Cu2Pt5Fe (space group I4/mmm) by r2SCAN => conventional cell volume (Z = 2) 225.1 Å³
MgAg2SnS4 (space group P-42m) by HSE06 => conventional cell volume (Z = 1) 192.5 Å³
In2ZnS4 (space group P3m1) by r2SCAN+rVV10 => conventional cell volume 158.8 Å³, number of atoms in the cell 7
PbLu6Bi9Te24 (space group R3m) by r2SCAN => conventional cell volume (hexagonal axes) 4272 Å³, number of formula units Z 3
MgRb2O2 (space group Ibam) by r2SCANh => conventional cell volume 376.1 Å³, number of atoms in the cell 20, volume per atom 18.80 Å³
NaBa3O (space group Amm2) by r2SCAN => conventional cell volume 471.9 Å³, number of atoms in the cell 10
NiLa2SrTe5 (space group P2_1/m) by r2SCAN => conventional cell volume 543.2 Å³, number of formula units Z 2
Cu2TaYSi4 (space group P4mm) by MACE-MPA-0 (machine-learned potential) => conventional cell volume (8 atoms) 126.7 Å³